| crystal | symmetry | method | result |
|---|---|---|---|
| orthorhombic Ca₂CdBi₂ | Cmc2₁, #36 | PET-OMat-S (machine-learned potential) | volume of the conventional unit cell (Z = 4) 640.1 Å³; volume per atom 32.00 Å³ |
| cubic Sr₆SnPbNF | F-43m, #216 | r²SCAN0 | volume of the conventional unit cell (Z = 4) 1135 Å³ |
| Ti2V5Al | P4/mmm | DFT (PBEsol) | volume of the conventional unit cell (8 atoms) 113.5 Å³ |
| tetragonal MgAu₄ | I4/m, #87 | DFT (PBE) | volume of the conventional unit cell 178.5 Å³; number of formula units Z 2 |
| orthorhombic NaSrMg | Imma, #74 | DFT (r2SCAN) | volume of the conventional unit cell 435.8 Å³; number of formula units Z 4 |
| ZnTe | P6422 | DFT (r2SCAN) | volume of the conventional unit cell (Z = 3) 155.3 Å³; volume per atom 25.89 Å³ |
| trigonal Nb₂MoSe₄Te₂ | P3m1, #156 | r²SCAN+rVV10 | volume of the conventional unit cell 217.7 Å³; number of atoms in the cell 9; volume per atom 24.19 Å³ |
| α-magnesium sesquicarbide | - | vdW-DF3-opt1 | volume of the conventional unit cell (10 atoms) 124.7 Å³; volume per atom 12.47 Å³ |
| orthorhombic CsMn₂SbBr₂ | P222, #16 | r²SCAN+rVV10 | volume of the conventional unit cell 2216 Å³; number of formula units Z 12; volume per atom 30.78 Å³ |
| cubic Cd₄In₆Sb₁₂Te | I-43m, #217 | DFT (r2SCAN) | volume of the conventional unit cell 1774 Å³; number of atoms in the cell 46 |
| Y2Ag2Te3S | Cm | r²SCAN+rVV10 | volume of the conventional unit cell 435.2 Å³; number of formula units Z 2 |
| Pd2CuIn3 | P4/mmm | DFT (r2SCAN) | volume of the conventional unit cell (Z = 1) 103.3 Å³ |